Computed values

r2SCAN run on Lu [P63/mmc] finished: cell volume V = 57.99 Å³, number of atoms in the cell = 2, volume per atom = 28.99 Å³
LDA run on hexagonal WNi2 [#191] finished: cell volume V (3 atoms) = 35.08 Å³, volume per atom = 11.69 Å³